First-principles data

CsKTe [P4/nmm] by r2SCAN+rVV10 => calculated direct gap Eg,dir with spin-orbit coupling included 2.27 eV
tetragonal AgCuCdSiSe4 [I-4, tetragonal] by r²SCAN => k²_max (thickness-shear mode) 1.6 %, maximum clamped-film piezoelectric constant e31,f 0.22 C/m2, energy harvesting figure of merit in the optimum orientation 0.5 GPa
tetragonal Sr2RhInN [P4/mmm, tetragonal] by r²SCAN (remark: metallic, and in good metals electrons carry most of the heat) => B/G ratio 2.73, P-wave velocity VP 4.04 km s⁻¹, speed of sound (transverse waves) 2.00 km s⁻¹, average sound speed v_avg 2.25 km s⁻¹, Debye temperature TD 234 K, amorphous limit of the lattice thermal conductivity 0.55 W/m-K
3R-niobium disulfide by r²SCAN => width of the transparency window above the lowest plasmon 0.40 eV, width of the hyperbolic energy window 0.36 eV, chroma √(a*² + b*²) 12, L* 59, color coordinate a* 1, CIELAB b* -12